DFT results

tetragonal Sc4TiIr5 in P4/mmm by SevenNet-l3i5 (machine-learned potential) => volume of the unit cell (Z = 1) 165.6 Å³
orthorhombic TaAl in Cmmm by DFT (r2SCAN) => unit cell volume 66.24 Å³, number of atoms in the cell 4, volume per atom 16.56 Å³
tetragonal Ag2HgSiSe4 in I-42m by DFT (r2SCAN) => conventional cell volume (16 atoms) 413.9 Å³
Cr2S3 in R-3 by DFT (LDA) => cell volume (hexagonal axes, 30 atoms) 444.4 Å³
In2TeSe in R3m by DFT (r2SCAN) => unit cell volume (hexagonal axes) 340.7 Å³, number of formula units Z 3
SrFe2HfO6 in R32 by DFT-PBEsol (remark: doubtful) => conventional cell volume (hexagonal axes, 30 atoms) 317.8 Å³
EuAu2Ge2 in Fmmm by DFT-PBEsol => cell volume 402.5 Å³, number of atoms in the cell 20
rhombohedral InTe in R3m by r²SCAN+D4 => unit cell volume (hexagonal axes) 435.3 Å³, number of atoms in the cell 12
monoclinic SnSi4Ge in Cm by DFT (r2SCAN) => cell volume (12 atoms) 272.9 Å³
BaZn2MgSi2O8 in P-3 by CAM-B3LYP => conventional cell volume 163.6 Å³, number of atoms in the cell 14
tetragonal Ag2CoSnS4 in I-42m by PET-OMat-S (machine-learned potential) (remark: not the ground state) => volume of the conventional unit cell (Z = 2) 365.0 Å³
monoclinic Li2Ca3BiO6 in C2/m by DFT (r2SCAN) => conventional cell volume 305.8 Å³, number of atoms in the cell 24
orthorhombic ordered InAs0.5Sb0.5 in Pmc21 by DFT-PBE => unit cell volume 263.9 Å³, number of atoms in the cell 8, volume per atom 32.99 Å³
orthorhombic Ta2NbPt3 in Pmma by DFT (r2SCAN) => volume of the unit cell 193.9 Å³, number of formula units Z 2
MgCo2AsP in Fmm2 by DFT-PBEsol => unit cell volume 270.7 Å³, number of atoms in the cell 20
orthorhombic Sr2Au3Ga in Pmm2 by DFT-PBEsol => volume of the conventional unit cell (6 atoms) 146.4 Å³, volume per atom 24.40 Å³